Calculations on Cu3Zn13 in Amm2 with r²SCAN yield a volume of the unit cell of 428.5 Å³ and a number of atoms in the cell of 32.
With MACE-MPA-0+D3(BJ) (machine-learned potential), we obtain for S3SeSn2 in Pm, no. 6 a cell volume of 138.2 Å³ and a number of formula units Z of 1.
With PET-OMat-S (machine-learned potential), we obtain for BeCd2ZnSe4 in Pmm2 a cell volume V (8 atoms) of 198.1 Å³.
With r²SCAN, we obtain for F6YZn in Fm-3m, no. 225 a unit-cell volume of 543.4 Å³, a number of atoms in the cell of 32 and a volume per atom of 16.98 Å³.
Calculations on VWGe4 in C2/m with PET-OMAD-S (machine-learned potential) yield a unit cell volume (12 atoms) of 175.1 Å³.
With r2SCAN+rVV10, we obtain for CoW in P4/mmm, no. 123 a unit cell volume of 25.50 Å³, a number of atoms in the cell of 2 and a volume per atom of 12.75 Å³.
With SevenNet-l3i5 (machine-learned potential), we obtain for FeNi in P-6m2, no. 187 a unit cell volume (2 atoms) of 22.45 Å³ and a volume per atom of 11.22 Å³.
Calculations on O8V3W in Cmmm, no. 65 with CHGNet 0.3.0 (machine-learned potential) yield a conventional cell volume (24 atoms) of 264.7 Å³.
With LAK, we obtain for Zr2NbMo3 in R-3m a unit-cell volume (hexagonal axes, Z = 3) of 352.0 Å³ and a volume per atom of 19.55 Å³.
Calculations on PbS in Pnma, no. 62 with HSE06+D3 yield a cell volume of 199.5 Å³ and a number of formula units Z of 4.
With WC, we obtain for ordered Ga0.2Al0.8P in Imm2, no. 44 a unit-cell volume of 410.3 Å³ and a number of atoms in the cell of 20.
Calculations on Ba4Ga2Bi3P3 in Ama2 with r2SCAN+rVV10 yield a unit-cell volume (Z = 4) of 1521 Å³ and a volume per atom of 31.68 Å³.
With GGA-PBEsol, we obtain for MgZn3Hg2S2Se4 in Cm a conventional cell volume of 573.1 Å³, a number of atoms in the cell of 24 and a volume per atom of 23.88 Å³.
Calculations on Pt with GGA-PBE yield a volume of the unit cell (4 atoms) of 62.46 Å³.
With r²SCAN, we obtain for AlO8Sc3Zn2 in R-3m, no. 166 a unit-cell volume (hexagonal axes, 42 atoms) of 475.8 Å³ and a volume per atom of 11.33 Å³.
With HSE, we obtain for Cu3Ga3P8S4Si5 in I-4, no. 82 a unit cell volume of 869.4 Å³, a number of formula units Z of 2 and a volume per atom of 18.90 Å³.